{"formula": "BaSrHfSnO6", "sg": "F-43m", "case": "(100) surface, ending in BaSrO2 over HfSnO4, from the bulk band edges", "xc": "DFT-HSE06", "valence band maximum below the vacuum level [eV]": 5.11}
{"formula": "tetragonal Cd₂SnSiP₄ (100) surface", "sg": "I4̄", "case": "5.8 Å film", "xc": "DFT-PBEsol", "valence band maximum below the vacuum level [eV]": 4.88}
{"formula": "orthorhombic Ca₂AuSn", "sg": "Amm2", "xc": "DFT-r2SCAN", "shortest Au–Sn distance [Å]": 3.01, "shortest Ca–Au distance [Å]": 3.17, "shortest Ca–Sn distance [Å]": 3.19}
{"formula": "hexagonal FeCo₅Ge₃", "sg": "P6₃/mcm", "xc": "DFT-r2SCAN", "Fe 3d PDOS at E_F (states/eV/Fe atom)": 0.54, "Co 3d PDOS at E_F (states/eV/Co atom)": 0.60, "Ge 4s PDOS at E_F (states/eV/Ge atom)": 0.017, "Ge 4p PDOS at E_F (states/eV/Ge atom)": 0.14}